Simulation summary

Nb2FeSi3 (P63/mmc)
functional: r²SCAN
imaginary part of the interband dielectric function at 3 eV: 23
imaginary part of the interband dielectric function at 5 eV: 12

Nb4 O6 Sr1 (P4/mmm)
functional: r²SCAN
imaginary part of the interband dielectric function at 3 eV: 11
imaginary part of the interband dielectric function at 5 eV: 6.2

SnRuS (P21/c)
functional: r²SCAN
imaginary part of the interband dielectric function at 3 eV: 15
imaginary part of the interband dielectric function at 5 eV: 10

Sr2Ir2Zn3Ga (Cm)
functional: r²SCAN
imaginary part of the interband dielectric function at 3 eV: 9.0
imaginary part of the interband dielectric function at 5 eV: 4.3

Ba2Au6GaSi (Fm-3m)
functional: r²SCAN
imaginary part of the interband dielectric function at 0.5 eV: 58
imaginary part of the interband dielectric function at 0.75 eV: 65
imaginary part of the interband dielectric function at 1 eV: 24
imaginary part of the interband dielectric function at 1.25 eV: 11
imaginary part of the interband dielectric function at 1.5 eV: 7.2
imaginary part of the interband dielectric function at 2 eV: 5.5

In1 N2 S1 Sc4 (P$\bar{6}$m2)
functional: r²SCAN
imaginary part of the interband dielectric function at 3 eV: 8.3
imaginary part of the interband dielectric function at 5 eV: 7.1

Cu1 Pd2 Ti1 (P4/mmm)
functional: r²SCAN
imaginary part of the interband dielectric function at 0.5 eV: 24
imaginary part of the interband dielectric function at 0.75 eV: 29
imaginary part of the interband dielectric function at 1 eV: 22
imaginary part of the interband dielectric function at 1.25 eV: 22
imaginary part of the interband dielectric function at 1.5 eV: 28
imaginary part of the interband dielectric function at 2 eV: 25

Mg1 Pd1 Ti1 Zn1 (F$\bar{4}$3m)
functional: r²SCAN
imaginary part of the interband dielectric function at 3 eV: 9.3
imaginary part of the interband dielectric function at 5 eV: 13

Au5 Sr1 (P6/mmm)
functional: r²SCAN
imaginary part of the interband dielectric function at 3 eV: 6.5
imaginary part of the interband dielectric function at 5 eV: 5.0

Ni9 V1 Zr2 (P4/mmm)
functional: r²SCAN
imaginary part of the interband dielectric function at 3 eV: 25
imaginary part of the interband dielectric function at 5 eV: 6.9

In7 Pd1 Sr2 (P$\bar{4}$m2)
functional: r²SCAN
imaginary part of the interband dielectric function at 0.5 eV: 54
imaginary part of the interband dielectric function at 0.75 eV: 35
imaginary part of the interband dielectric function at 1 eV: 22
imaginary part of the interband dielectric function at 1.25 eV: 19
imaginary part of the interband dielectric function at 1.5 eV: 32
imaginary part of the interband dielectric function at 2 eV: 25

C3 N1 O3 Sc8 (R$\bar{3}$m)
functional: r²SCAN
imaginary part of the interband dielectric function at 3 eV: 6.7
imaginary part of the interband dielectric function at 5 eV: 6.9

Ga2 Pd1 Pt1 Sr1 (P4/nmm)
functional: r²SCAN
imaginary part of the interband dielectric function at 3 eV: 6.4
imaginary part of the interband dielectric function at 5 eV: 4.5

Au1 Ni1 O2 (P6$_{3}$/mmc)
functional: r2SCAN+U
imaginary part of the interband dielectric function at 3 eV: 4.8
imaginary part of the interband dielectric function at 5 eV: 8.2

Co2 P1 Si1 (P2$_{1}$/c)
functional: r²SCAN
imaginary part of the interband dielectric function at 0.5 eV: 19
imaginary part of the interband dielectric function at 0.75 eV: 12
imaginary part of the interband dielectric function at 1 eV: 9.9
imaginary part of the interband dielectric function at 1.25 eV: 11
imaginary part of the interband dielectric function at 1.5 eV: 17
imaginary part of the interband dielectric function at 2 eV: 23

Pt2Cu2Ge (R-3m)
functional: r²SCAN
imaginary part of the interband dielectric function at 0.5 eV: 13
imaginary part of the interband dielectric function at 0.75 eV: 28
imaginary part of the interband dielectric function at 1 eV: 36
imaginary part of the interband dielectric function at 1.25 eV: 23
imaginary part of the interband dielectric function at 1.5 eV: 25
imaginary part of the interband dielectric function at 2 eV: 14